Computed values

Formula; Symmetry; Theory; Result
Cd3HgS4; R3m; Stillinger-Weber (force field); "cell volume (hexagonal axes) 597.8 Å³; number of atoms in the cell 24; volume per atom 24.91 Å³"
Al3Pt2; P-3m1; optB88-vdW; "cell volume V 81.49 Å³; number of atoms in the cell 5; volume per atom 16.30 Å³"
GeSbBr8; P-1; r2SCAN+rVV10; "conventional cell volume 1396 Å³; number of formula units Z 4; volume per atom 34.90 Å³"
TlPd2Te3; P-3m1; r2SCAN; "unit cell volume 329.4 Å³; number of atoms in the cell 12"
InAgEu6; P-6m2; PBEsol; "unit cell volume 243.9 Å³; number of atoms in the cell 8"
Sc2Ca3O6; I4/mmm; PBEsol; volume of the unit cell (Z = 2) 298.5 Å³
Cu2ScAlSe4; I-42m; Hartree-Fock; "cell volume V (16 atoms) 420.3 Å³; volume per atom 26.27 Å³"
LaRbSi2O6; P4/mmm; PBEsol; volume of the unit cell (Z = 1) 101.1 Å³
TiTeF8; P2_1; r2SCAN+rVV10; "unit-cell volume (20 atoms) 276.0 Å³; volume per atom 13.80 Å³"
Cr3YO9; P1; r2SCAN+U; unit cell volume (Z = 4) 684.3 Å³
RuW2Ta2; I4/mmm; r2SCAN; "unit cell volume 162.1 Å³; number of atoms in the cell 10"
Cs3P7; R32; r2SCAN+rVV10; "volume of the conventional unit cell (hexagonal axes) 2029 Å³; number of atoms in the cell 60; volume per atom 33.82 Å³"
TiHfScCuO6; R3; PBE; cell volume V (hexagonal axes, 30 atoms) 352.6 Å³
Zn4Te3S; P-43m; PBEsol; conventional cell volume (8 atoms) 204.7 Å³
In3Na2Ge; Cm; r2SCAN; cell volume (Z = 2) 310.4 Å³
AgAu5Pd6; P2/m; PET-MAD-S 1.6 (machine-learned potential); unit cell volume (12 atoms) 195.3 Å³
layered perovskite RuSr2O4; -; AM05; unit cell volume (Z = 2) 187.0 Å³
Au2LaGe2; I4/mmm; PBEsol; unit cell volume (Z = 2) 203.9 Å³
Co2Rh; P4/nmm; PBEsol; unit cell volume (Z = 2) 69.35 Å³
Au3RuEu10; P6_3/mmc; PBE+U; "volume of the unit cell 929.3 Å³; number of atoms in the cell 28"
Ga2AuIr8Ta9Ge7; Imm2; r2SCAN; conventional cell volume (Z = 2) 971.5 Å³
C4H9NO2Se; P-1; r2SCAN+D3(BJ); "unit cell volume 300.9 Å³; number of formula units Z 2; volume per atom 8.851 Å³"
Cu8GaSiGe; Imm2; r2SCAN; volume of the unit cell (22 atoms) 276.8 Å³
Sr2NH; R-3m; r2SCAN+rVV10; "unit cell volume (hexagonal axes) 233.9 Å³; number of atoms in the cell 12"